Calculated properties

epsilon1-Cu3Ge (Pmmn) was studied in the RPA on formation and cohesion (on r2SCAN's orbitals), where its formation energy by the RPA equals -0.02 eV per atom and its cohesive energy by the RPA equals 3.43 eV per atom. Within r2SCAN+rVV10, tetragonal double perovskite Cs2AgAuCl6 (remark: without LO-TO splitting) is found to have a highest zone-center phonon frequency of 325 cm⁻¹. Within r2SCAN+U+rVV10 shifted to the HSE06 gap, monoclinic MoF5 (molybdenum fluoride) (C2/c) is found to have a refractive index at long wavelengths of 1.76, an electronic permittivity of 3.08, a refractive index at 589 nm of 1.81, a birefringence at long wavelengths of 0.175, a birefringence at 589 nm of 0.190 and an onset of direct absorption at 1 per μm of 2.15 eV. monoclinic Li1 Nd1 O12 P4 (C2/c) (at 600 K) was studied in r2SCAN meta-GGA, where its lattice thermal conductivity (a) equals 1.8 W/(m K), its lattice thermal conductivity (b) equals 1.9 W/(m K) and its lattice thermal conductivity (c) equals 1.7 W/(m K). YbYV2O8 (I-4m2) was studied in r2SCAN meta-GGA, where its electrons per atom (filled shells, Yb 5d) equals 1.1, its band centre from the valence band top (filled shells, Yb 5d) equals -2.78 eV, its electrons per atom (filled shells, Yb 4f) equals 13, its band centre from the valence band top (filled shells, Yb 4f) equals -1.25 eV, its electrons per atom (filled shells, Y 4d) equals 1.1 and its band centre from the valence band top (filled shells, Y 4d) equals -2.67 eV. trigonal Si3N4(10-10) grown on Sb2S3(100) was studied in r2SCAN+rVV10, where its work of separation equals 1.10 J/m², its shortest distance across equals 2.04 Å and its interface dipole equals 0.40 eV. Within r2SCAN meta-GGA, monoclinic LaPdAl11 intermetallic (C2/m) is found to have an absorption of a small sphere in water (400 to 700 nm) of 8.1 μm²/μm³ and an absorption of a small sphere in water (700 to 1350 nm) of 1.8 μm²/μm³. Within r2SCAN+rVV10 shifted to the HSE06 gap, monoclinic LaCuTe2 (lanthanum copper telluride) (P21/c) is found to have a refractive index at 589 nm (along b) of 4.00, a refractive index at 589 nm (perpendicular to the bc plane) of 3.91 and a refractive index at 589 nm (along c) of 4.31. Within r2SCAN meta-GGA, monoclinic YbFeGe (ytterbium iron germanide) (C2/m) (remark: metallic, and in good metals electrons carry most of the heat) is found to have a bulk over shear modulus of 1.79, a longitudinal sound speed of 3.24 km/s, a transverse sound speed of 1.84 km/s, a mean sound speed of 2.04 km/s, a Debye temperature of 226 K and a minimum lattice thermal conductivity of 0.53 W/(m K). Mg3Ga3Al (C2/m) was studied in r2SCAN meta-GGA, where its states at the Fermi level equals 0.27 per eV per atom. Within PBE0, the C_{N} defect in sinoite (Si2N2O) is found to have a transition level above valence band (+1/0) of 0.49 eV and a transition level above valence band (0/-1) of 3.08 eV. Within r2SCAN + SOC, C15H17N5O (P-1) is found to have a valence spin splitting of 0.00 meV, a valence spin splitting coefficient α of 0.00 eV Å, a conduction spin splitting of 0.00 meV and a conduction spin splitting coefficient α of 0.00 eV Å. Within r2SCAN with the coupling to phonons, cubic ScTc2 intermetallic (Fd-3m) (spin-orbit: if heavy) is found to have a Sommerfeld coefficient γ in r2SCAN, with any correction for spin-orbit coupling of 14.00 mJ/(mol K²). Within r2SCAN meta-GGA, ScRhF6 (R-3) is found to have a bulk over shear modulus of 0.90, a longitudinal sound speed of 4.01 km/s, a transverse sound speed of 2.69 km/s, a mean sound speed of 2.94 km/s, a Debye temperature of 370 K and a minimum lattice thermal conductivity of 0.93 W/(m K). orthorhombic As1 Ca1 Mg1 P1 Sr1 (Cmc21) (at 0.5 GPa) was studied in MACE-MPA-0 (machine-learned potential), where its lowest optical phonon at the zone centre (negative if imaginary) equals 75.93 cm⁻¹. Al on Ti's site in geikielite (MgTiO3) (R-3) was studied in r2SCAN with HSE06 band edges, where its zero phonon line (electron capture at charge 0) equals 3.80 eV, its relaxation energy (electron capture at charge 0) equals 1.24 eV, its mean phonon energy (electron capture at charge 0) equals 61 meV, its lower bound on the Huang Rhys factor (electron capture at charge 0) equals 20.3, its classical barrier to nonradiative capture (electron capture at charge 0) equals 1.31 eV and its emission peak if radiative (electron capture at charge 0) equals 2.56 eV.